DFT results

At the r2SCAN+U level, BaCr2O6Ru (P312) shows a cell volume (10 atoms) of 129.4 Å³ and a volume per atom of 12.94 Å³.

At the r2SCAN level, Pd8AuGa2 (C2/m) shows a volume of the conventional unit cell (Z = 2) of 330.2 Å³.

At the PBEsol level, In2Ir2Sr (P4/nmm) shows a conventional cell volume of 220.9 Å³ and a number of atoms in the cell of 10.

According to HSEsol, Mg5SSe4 (Cmc21) has a volume of the unit cell of 1004 Å³ and a number of formula units Z of 4.

At the r2SCAN level, rock-salt ZrB (Fm-3m) shows a volume of the unit cell of 118.5 Å³ and a number of formula units Z of 4.

According to SevenNet-l3i5 (machine-learned potential), InNaO4Sn (Pmc21) has a cell volume (Z = 2) of 183.9 Å³ and a volume per atom of 13.14 Å³.

At the r2SCAN+SOC level, BaAgZn2Ga (Imm2) shows a unit cell volume (Z = 2) of 225.9 Å³.

At the PBEsol level, Ca4Hf3O12Ru (P4/mmm) shows a unit cell volume (Z = 1) of 259.3 Å³.

According to PW91, BaO6PbZr2 (Pmm2) has a cell volume of 150.3 Å³ and a number of atoms in the cell of 10.

According to LDA, LaYGeI2 (R3m) has a unit cell volume (hexagonal axes, 15 atoms) of 493.6 Å³.

At the PBE level, LaIn3 (Pm-3m) shows a unit cell volume (Z = 1) of 110.3 Å³.

According to r2SCAN, Cu2Li3O4 (C2/m) has a volume of the conventional unit cell of 173.5 Å³ and a number of atoms in the cell of 18.

According to BEEF-vdW, wurtzite gallium nitride (P63mc) has a unit cell volume (Z = 2) of 47.60 Å³.

According to PBEsol, Bi2CoFeO8 (Cmmm) has a volume of the unit cell of 279.9 Å³, a number of atoms in the cell of 24 and a volume per atom of 11.66 Å³.

According to r2SCAN, AgCu4Th (F-43m) has a conventional cell volume (24 atoms) of 376.8 Å³.

At the LDA level, L12 PdCu3 (Pm-3m) shows a conventional cell volume of 47.44 Å³ and a number of atoms in the cell of 4.